DFT-r2SCAN run on LuCrB4 (space group Pbam, #55) finished: K_0 = 212 GPa
DFT-r2SCAN run on TaNb2Pt3 (space group Pmma, #51) finished: formation energy from the elements = -0.72 eV atom⁻¹
DFT-PBEsol run on K2InH5 (space group P4/mmm) finished: C33 = 62.38 GPa, C44 = 9.61 GPa, Poisson's ratio (Hill) = 0.252, polycrystalline P-wave velocity = 3.638 km/s, S-wave velocity of the polycrystalline material = 2.095 km/s, θ_D from elastic constants = 268.4 K
r²SCAN with HSE06 band edges run on Ba2Ge (space group Pnma), Sr on Ba's site, site 4c at 0.15 0.25 0.58, in the growth that favours it most finished: defect formation energy E^f for a mid-gap Fermi level = -0.04 eV
DFT-r2SCAN run on monoclinic KGdW2O8 finished: magnetic moment = 0.00 μ_B/atom
DFT-HSE06 run on MgCdZn3O5 (space group R3m, #160) finished: calculated energy band gap = 2.03 eV
r²SCAN+rVV10 run on C16H10O10Zn2 (space group P-1, #2) finished: valence-band hole effective mass at an angle of 2° to a = 1.6 m₀, m_h* (3° from b) = 14 m₀
r²SCAN+rVV10 run on La3FeAu (space group C2/m, #12) finished: magnetic moment = 0.46 μ_B/atom
DFT-HSE06 run on BaSi2S5 (space group Fd-3m) finished: calculated minimum direct band gap = 3.76 eV, calculated band gap with SOC = 3.69 eV
DFT-r2SCAN run on Fe8OsAl6Si9 (space group P-1, #2), temperature: 300, grain: 50 finished: proportion of heat-carrying phonon scattering due to four-phonon interactions in an r2SCAN BTE calculation at room temperature = 2.3 %, thermal-conductivity-weighted median phonon mean free path at room temperature from r2SCAN BTE calculations = 74.5 nm
r²SCAN+rVV10 run on LuOBr (space group P4/nmm) finished: magnitude of C_Q(O) = 0.699 MHz, highest NQR transition frequency for O = 0.210 MHz, principal EFG component V_zz at the Br site = -8.32 ×10²¹ V/m², quadrupole asymmetry parameter for bromine = 0.00, magnitude of C_Q(Br) = 62.1 MHz, highest NQR transition frequency for Br = 31.0 MHz
DFT-r2SCAN run on W3MoB4 (space group Imm2) finished: average QTAIM atomic volume of W = 12.8 Å³, average QTAIM atomic volume of Mo = 12.3 Å³, average QTAIM atomic volume of B = 8.0 Å³
OFR2 run on HfMn2AsP (space group P4/mmm, #123), 1 + 1 superlattice finished: average DOS within approximately ±0.4 eV of the Fermi level = 0.791 states/eV per atom
DFT-r2SCAN run on Ba6Ru2ON6 (space group R-3) finished: density of states at the Fermi level = 0.33 per eV per atom
r²SCAN + SOC run on NaHoSe2 (space group R-3m), electrons finished: peak relaxation-time-normalized power factor at room temperature = 13 ×10¹⁰ W/(m K² s), peak relaxation-time-normalized power factor at 600 K = 34 ×10¹⁰ W/(m K² s), peak relaxation-time-normalized power factor at 900 K = 63 ×10¹⁰ W/(m K² s)
DFT-r2SCAN run on WGaAl4 (space group P6_322, #182) finished: C11 = 264 GPa, C12 = 68.3 GPa, C13 = 67.5 GPa, C33 = 314 GPa, C44 = 113 GPa